Task: estimate the r2SCANh result for Ba<sub>24</sub>N<sub>8</sub>BrF<sub>23</sub> [No. 1].
Answer: volume of the unit cell (56 atoms) 1288 Å³ and volume per atom 23.00 Å³